First-principles data

CuGaLaPt2 (I-4m2) was studied in r²SCAN, where its ρ × λ (worst axis) equals 20.2 ×10⁻¹⁶ Ω m².

Within r2SCAN+rVV10, Mg4HgI8 (C2/m) is found to have a heat of formation of -1.07 eV/atom.

Rb2Hg7 (P-3m1) was studied in r²SCAN, where its superconducting pairing gap equals 0.27 meV, its spread in the pairing gap Δ equals 91 %, its London magnetic penetration depth equals 78 nm, its coherence length in the superconducting state equals 280 nm, its electronic specific heat coefficient γ including electron-phonon enhancement equals 12 mJ/(K² mol of formula units) and its D(E_F) including both spins equals 0.30 per eV per atom.

Interstitial Sc in Sc11Nb3O24 (P1) was studied in r2SCAN with HSE06 band edges, where its emission linewidth at 300 K for hole capture by the +2 charge state equals 0.67 eV.